First-principles data

Within r²SCAN with hybrid band edges, the 4H-SiC/SixHf1−xO2 (x = 0.8) interface (remark: a learned potential made the glass) is found to have a valence band discontinuity (barrier for holes from the semiconductor into the insulator) of 3.419 eV.